orthorhombic Zn2Cd2MgSe5 (Imm2, #44) was studied in MACE-MPA-0+D3(BJ) (machine-learned potential), where its unit-cell volume (20 atoms) equals 515.5 Å³ and its volume per atom equals 25.78 Å³.
Within r²SCAN, Zr2CoSi2 (C2/m) is found to have a conventional cell volume of 317.8 Å³ and a number of atoms in the cell of 20.